DFT results

| Formula | Symmetry | Functional | Remark | Magnetic moment [μB/formula unit] |
|---|---|---|---|---|
| SrCaMoO5 | P212121 | r²SCAN+rVV10 | - | 0.00 |
| Cs3NiGeO5 | Cm, No. 8 | r²SCAN+U | the magnetic order is undecided | 1.0 |
| Mn4Fe2GaGe | Pmmm, No. 47 | r2SCAN | another spin order may be lower | 14.67 |
| LiAgOsBr6 | P-31c, No. 163 | r²SCAN+rVV10 | - | 0.00 |
| SrLa2Co2O6 | C2/m | r²SCAN+U | - | 0.00 |
| MnCo4In3 | C2/m, No. 12 | HISS | another spin order may be lower | 11.26 |
| SrLaFeTiO6 | F-43m, No. 216 | LAK | other calculations of this phase find no net moment | 2.34 |
| SrCoCl4 | I41/a, No. 88 | r²SCAN+U+rVV10 | - | 0.00 |
| CuGe64 | R-3m, No. 166 | r2SCAN | - | 0.00 |
| Li3TaS4 | I-42m, No. 121 | r²SCANh | - | 0.00 |
| BeSiSb2 | Pmma, No. 51 | r2SCAN | - | 0.00 |
| Ba2Co2CrF12 | P-1, No. 2 | r2SCAN | another spin order may be lower | 3.99 |
| CrSbO4 | P21212, No. 18 | r²SCAN+U | - | 0.00 |
| Cr2Fe | P-3m1, No. 164 | r2SCAN | another spin order may be lower | 2.58 |
| MnZr2N3 | Immm | r2SCAN | - | 0.00 |
| Ba2Ni3 | P-3m1, No. 164 | r²SCAN+rVV10 | the magnetic order is undecided | 0.44 |
| Mn5Sn7 | I4mm, No. 107 | r2SCAN | the magnetic order is undecided | 10.94 |
| V5RuFe4 | P4/mmm | MGGAC | doubtful | 3.46 |
| L12 AlNi3 | - | PBE | - | 0.66 |
| NaCa2SmS4 | Cmmm | r2SCAN | 4f moments left out | 0.00 |
| In5As3Se3 | Pmm2, No. 25 | HSE06 | - | 0.00 |
| Y3Co8Sn4 | P63mc | r2SCAN | the magnetic order is undecided | 0.00 |
| LiLaCu2O5 | P-1 | r²SCAN+rVV10 | - | 0.00 |
| tetragonal Mn3Ge | I4/mmm, No. 139 | PBE | - | 0.97 |
| SmAgS2 | R-3m | vdW-DF-cx | 4f moments left out | 0.00 |
| Sc2HfN3 | C2/m, No. 12 | r2SCAN | - | 0.00 |
| HfZrMo2 | Fm-3m | r2SCAN | - | 0.7 |
| Sr2HfFeO6 | Fm-3m, No. 225 | LAK | other calculations of this phase find no net moment | 2.0 |
| Hf2Co2Zn | P4/mbm, No. 127 | r2SCAN | - | 0.00 |
| Ir3WO8 | Immm, No. 71 | LDA | - | 0.12 |
| Li2TeO3 | C2/c | r²SCAN+rVV10 | - | 0.00 |
| Li5Rh6B4 | P4/mmm | r2SCAN | - | 0.00 |